Simulation summary

optB88-vdW gives Ti4C3Si (Pmm2) a unit cell volume of 99.36 Å³, a number of atoms in the cell of 8 and a volume per atom of 12.42 Å³. r2SCAN predicts that half-Heusler ZrCoSb has a unit cell volume (Z = 4) of 222.9 Å³. r2SCAN gives Y8BSe3S4 (R-3m) a unit cell volume (hexagonal axes, 48 atoms) of 1064 Å³. rVV10 predicts that Tl3Ga3SSe5 (Cm) has a unit cell volume (24 atoms) of 685.5 Å³. LDA predicts that HgAl2Se2 (R-3m) (remark: doubtful: it relaxed to a cell whose proportions differ from the given one's by over 8%) has a unit cell volume (hexagonal axes, 15 atoms) of 376.8 Å³. PBEsol predicts that PbZrO3 (P21/c) has a unit cell volume of 294.2 Å³, a number of atoms in the cell of 20 and a volume per atom of 14.71 Å³. r2SCAN gives Ir4Rh2NiAl7 (C2/m) a unit cell volume (Z = 2) of 369.2 Å³ and a volume per atom of 13.19 Å³. HSE06 gives Cs2LiIrBr6 (P-3m1) a unit cell volume of 332.1 Å³ and a number of atoms in the cell of 10.